First-principles data

HSE06 predicts that Cu3Ga3Si5P8S4 (C2) has a total magnetic moment per formula unit of 0.00 μB.
r²SCAN predicts that KPu2O7 (#65) has a total magnetic moment per formula unit of 3.0 μB.
GGA-PBEsol predicts that Ru3Si (#225) has a total magnetic moment per formula unit of 1.55 μB.
GGA-PBEsol predicts that Fe5Co4Mn (#123) (remark: another spin order may be lower) has a total magnetic moment per formula unit of 20.81 μB.
r2SCAN+U predicts that FeOF (#26) has a total magnetic moment per formula unit of 0.00 μB.
r²SCAN predicts that Ag2HgGeSe4 (I-42m) has a total magnetic moment per formula unit of 0.00 μB.
r2SCAN+D4 gives GeSi4As (#88) a total magnetic moment per formula unit of 0.00 μB.
HSE06 gives LaCuOSe (P4/nmm) a total magnetic moment per formula unit of 0.00 μB.